First-principles data

Task: estimate the DFT-r2SCAN result for Hf₃AuIn₂ (P4/mmm).
Answer: field gradient Vzz (In) -14.4 ×10²¹ V/m², field gradient's asymmetry (In) 0.00, quadrupole coupling size (In) 269 MHz and highest NQR line (In) 44.9 MHz

Task: estimate the r2SCAN+rVV10 result for Pb₂GeSbS₅ (Cmc2₁).
Answer: field gradient Vzz (Ge) -5.36 ×10²¹ V/m², field gradient's asymmetry (Ge) 0.24, quadrupole coupling size (Ge) 25.4 MHz, highest NQR line (Ge) 4.21 MHz, field gradient Vzz (Sb) -15.1 ×10²¹ V/m² and field gradient's asymmetry (Sb) 0.56

Task: estimate the r2SCAN+rVV10 result for K₃NaU₃S₈ (R-3m).
Answer: field gradient Vzz (K) -1.46 ×10²¹ V/m², field gradient's asymmetry (K) 0.73, quadrupole coupling size (K) 2.13 MHz, highest NQR line (K) 1.16 MHz, field gradient Vzz (Na) 0.43 ×10²¹ V/m² and field gradient's asymmetry (Na) 0.00

Task: estimate the r2SCAN+rVV10 result for C4H14CoN2O6P2 (C2/c).
Answer: field gradient Vzz (N) -3.68 ×10²¹ V/m², field gradient's asymmetry (N) 0.92, quadrupole coupling size (N) 1.82 MHz, highest NQR line (N) 1.78 MHz, field gradient Vzz (Co) 1.27 ×10²¹ V/m² and field gradient's asymmetry (Co) 0.44